Computed values

1. BaIn7 [P4/mmm]: r²SCAN energy above the hull (EAH) 0.0 meV atom⁻¹, cohesive energy 2.68 eV/atom, electronic density of states at the Fermi level N(EF) 0.31 per eV per atom, bare Sommerfeld coefficient 5.92 mJ/(mol K²), ρ_calc 6.56 g/cm^3
2. IrWTaTi [F-43m]: r²SCAN energy above the hull (EAH) 38 meV atom⁻¹, cohesive energy 7.45 eV/atom, electronic density of states at the Fermi level N(EF) 0.21 per eV per atom, bare Sommerfeld coefficient 1.92 mJ/(mol K²), ρ_calc 15.91 g/cm^3, E_form (SOC) -0.520 eV/atom
3. AuPdTa [Imm2]: r²SCAN energy above the hull (EAH) 0.0 meV atom⁻¹, cohesive energy 5.48 eV/atom, electronic density of states at the Fermi level N(EF) 0.42 per eV per atom, bare Sommerfeld coefficient 2.97 mJ/(mol K²), ρ_calc 16.48 g/cm^3, E_form (SOC) -0.343 eV/atom
4. CrBaS2 [P4/nmm]: r²SCAN energy above the hull (EAH) 14 meV atom⁻¹, cohesive energy 4.52 eV/atom, electronic density of states at the Fermi level N(EF) 0.09 per eV per atom, bare Sommerfeld coefficient 0.84 mJ/(mol K²), ρ_calc 4.32 g/cm^3
5. LaY4Se5 [C2/m]: r²SCAN energy above the hull (EAH) 6 meV atom⁻¹, cohesive energy 5.36 eV/atom, electronic density of states at the Fermi level N(EF) 0.49 per eV per atom, bare Sommerfeld coefficient 11.6 mJ/(mol K²), ρ_calc 5.96 g/cm^3
6. PdTiSi [P2_1/m]: r²SCAN energy above the hull (EAH) 10 meV atom⁻¹, cohesive energy 5.34 eV/atom, electronic density of states at the Fermi level N(EF) 0.37 per eV per atom, bare Sommerfeld coefficient 2.64 mJ/(mol K²), ρ_calc 6.85 g/cm^3
7. BiInSc6 [P4/mmm]: r²SCAN energy above the hull (EAH) 49 meV atom⁻¹, cohesive energy 4.00 eV/atom, electronic density of states at the Fermi level N(EF) 0.68 per eV per atom, bare Sommerfeld coefficient 12.80 mJ/(mol K²), ρ_calc 5.22 g/cm^3, E_form (SOC) -0.375 eV/atom
8. V3ZnCs2F12 [R-3m]: r²SCAN+U energy above the hull (EAH) 4 meV atom⁻¹, electronic density of states at the Fermi level N(EF) 0.26 per eV per atom, bare Sommerfeld coefficient 11.2 mJ/(mol K²), ρ_calc 4.13 g/cm^3
9. CuPd7As2 [I4/mmm]: r²SCAN energy above the hull (EAH) 42 meV atom⁻¹, cohesive energy 4.11 eV/atom, electronic density of states at the Fermi level N(EF) 0.39 per eV per atom, bare Sommerfeld coefficient 9.2 mJ/(mol K²), ρ_calc 10.14 g/cm^3
10. Pd4YSr2Ge3 [P-4m2]: r²SCAN energy above the hull (EAH) 72 meV atom⁻¹, cohesive energy 4.36 eV/atom, electronic density of states at the Fermi level N(EF) 0.44 per eV per atom, bare Sommerfeld coefficient 10.4 mJ/(mol K²), ρ_calc 7.13 g/cm^3
11. Er5Pt4 [Pnma]: r²SCAN (remark: 4f levels left out) energy above the hull (EAH) 3 meV atom⁻¹, electronic density of states at the Fermi level N(EF) 0.62 per eV per atom, bare Sommerfeld coefficient 13.23 mJ/(mol K²), ρ_calc 13.5 g/cm^3, E_form (SOC) -1.303 eV/atom
12. AuPd2Mg3YGd2 [Amm2]: r²SCAN energy above the hull (EAH) 4 meV atom⁻¹, cohesive energy 3.88 eV/atom, electronic density of states at the Fermi level N(EF) 0.72 per eV per atom, bare Sommerfeld coefficient 15.39 mJ/(mol K²), ρ_calc 7.37 g/cm^3, E_form (SOC) -0.681 eV/atom
13. Pd2AuZn5 [I4/mmm]: r²SCAN energy above the hull (EAH) 36 meV atom⁻¹, cohesive energy 2.73 eV/atom, electronic density of states at the Fermi level N(EF) 0.29 per eV per atom, bare Sommerfeld coefficient 5.52 mJ/(mol K²), ρ_calc 10.56 g/cm^3, E_form (SOC) -0.363 eV/atom
14. Ir6V7 [R-3m]: r²SCAN energy above the hull (EAH) 258 meV atom⁻¹, cohesive energy 6.14 eV/atom, electronic density of states at the Fermi level N(EF) 0.71 per eV per atom, bare Sommerfeld coefficient 21.6 mJ/(mol K²), ρ_calc 13.29 g/cm^3, E_form (SOC) -0.348 eV/atom
15. Zn4MoZr [F-43m]: r²SCAN energy above the hull (EAH) 6 meV atom⁻¹, cohesive energy 3.10 eV/atom, electronic density of states at the Fermi level N(EF) 0.38 per eV per atom, bare Sommerfeld coefficient 5.34 mJ/(mol K²), ρ_calc 8.31 g/cm^3
16. ZnAu2Ag8 [C2/m]: r²SCAN energy above the hull (EAH) 31 meV atom⁻¹, cohesive energy 2.88 eV/atom, electronic density of states at the Fermi level N(EF) 0.25 per eV per atom, bare Sommerfeld coefficient 6.4 mJ/(mol K²), ρ_calc 11.72 g/cm^3, E_form (SOC) -0.037 eV/atom
17. Al3Pd12Ta [P4/mmm]: r²SCAN energy above the hull (EAH) 22 meV atom⁻¹, cohesive energy 4.85 eV/atom, electronic density of states at the Fermi level N(EF) 0.46 per eV per atom, bare Sommerfeld coefficient 17.3 mJ/(mol K²), ρ_calc 10.86 g/cm^3, E_form (SOC) -0.604 eV/atom
18. Rh3TmC [Pm-3m]: r²SCAN energy above the hull (EAH) 30 meV atom⁻¹, electronic density of states at the Fermi level N(EF) 0.08 per eV per atom, bare Sommerfeld coefficient 0.95 mJ/(mol K²), ρ_calc 11.61 g/cm^3
19. AlPtGd [Pnma]: r²SCAN energy above the hull (EAH) 0.0 meV atom⁻¹, cohesive energy 5.61 eV/atom, electronic density of states at the Fermi level N(EF) 0.46 per eV per atom, bare Sommerfeld coefficient 3.27 mJ/(mol K²), ρ_calc 10.51 g/cm^3, E_form (SOC) -1.177 eV/atom
20. InPd2Zr2 [P4_2/mnm]: r²SCAN energy above the hull (EAH) 0.0 meV atom⁻¹, cohesive energy 5.12 eV/atom, electronic density of states at the Fermi level N(EF) 0.58 per eV per atom, bare Sommerfeld coefficient 6.90 mJ/(mol K²), ρ_calc 8.80 g/cm^3
21. FeNi2Se4 [C2/m]: r²SCAN energy above the hull (EAH) 48 meV atom⁻¹, cohesive energy 3.78 eV/atom, electronic density of states at the Fermi level N(EF) 0.44 per eV per atom, bare Sommerfeld coefficient 7.28 mJ/(mol K²), ρ_calc 6.50 g/cm^3
22. Nb2VMo3 [P4/mmm]: r²SCAN energy above the hull (EAH) 29 meV atom⁻¹, cohesive energy 5.84 eV/atom, electronic density of states at the Fermi level N(EF) 0.61 per eV per atom, bare Sommerfeld coefficient 8.70 mJ/(mol K²), ρ_calc 9.13 g/cm^3
23. Nd5Sb3 [P6_3/mcm]: r²SCAN+rVV10 (remark: 4f levels left out) energy above the hull (EAH) 0.0 meV atom⁻¹, electronic density of states at the Fermi level N(EF) 0.84 per eV per atom, bare Sommerfeld coefficient 15.84 mJ/(mol K²), ρ_calc 7.44 g/cm^3, E_form (SOC) -1.159 eV/atom
24. BaMgIn2Ga [I-4m2]: r²SCAN energy above the hull (EAH) 56 meV atom⁻¹, cohesive energy 2.72 eV/atom, electronic density of states at the Fermi level N(EF) 0.34 per eV per atom, bare Sommerfeld coefficient 4.05 mJ/(mol K²), ρ_calc 5.50 g/cm^3